Calculated properties

According to revTPSS, Au2Nb4N3 in R-3m has a conventional cell volume (hexagonal axes) of 347.8 Å³ and a number of formula units Z of 3. At the PBEsol level, Cd5Mg5SrBa in Pmmm, No. 47 shows a conventional cell volume of 308.7 Å³ and a number of formula units Z of 1. According to r2SCAN, ZnCa4Sr in P4/mmm, No. 123 has a conventional cell volume (Z = 1) of 230.5 Å³. According to HSEsol, ordered Sn0.25Ge0.75 in R-3m, No. 166 has a conventional cell volume (hexagonal axes, 24 atoms) of 603.5 Å³. According to r2SCAN, K4Cu4Co3S8 in P1 has a conventional cell volume of 379.8 Å³, a number of formula units Z of 1 and a volume per atom of 19.99 Å³. According to HSE06+D3, C10H6S2 in P-1, No. 2 has a conventional cell volume of 419.4 Å³ and a number of atoms in the cell of 36. At the r2SCAN level, Pt3Ge5 in Pnma, No. 62 shows a conventional cell volume (Z = 4) of 573.1 Å³. At the PET-MAD-S 1.6 (machine-learned potential) level, Al4In4PAs7 in R3m, No. 160 shows a conventional cell volume (hexagonal axes) of 1212 Å³ and a number of formula units Z of 3. According to PBE, Hf2CO in R-3m, No. 166 has a conventional cell volume (hexagonal axes, 12 atoms) of 146.5 Å³. According to r²SCAN+U+rVV10, MnAgI4 in I-4, No. 82 has a conventional cell volume (Z = 2) of 437.5 Å³. At the PBEsol level, 1T-NiLi2O2 shows a conventional cell volume of 41.05 Å³, a number of atoms in the cell of 5 and a volume per atom of 8.210 Å³. At the r2SCAN level, PtCuLa4Ba2O10 in Cmmm, No. 65 shows a conventional cell volume of 558.4 Å³, a number of atoms in the cell of 36 and a volume per atom of 15.51 Å³. According to r²SCAN+rVV10, AuY8As3Te4 in R-3m, No. 166 has a conventional cell volume (hexagonal axes, Z = 3) of 1293 Å³. At the PET-OMAD-S+D3(BJ) (machine-learned potential) level, Ca5As5P3 in Cm shows a conventional cell volume of 580.0 Å³ and a number of atoms in the cell of 26. According to r2SCAN, Ru2NiAl2 in I4mm has a conventional cell volume of 128.0 Å³ and a number of formula units Z of 2. At the HSE06 level, AuK2Br5 in C2/m, No. 12 shows a conventional cell volume (16 atoms) of 579.4 Å³ and a volume per atom of 36.21 Å³.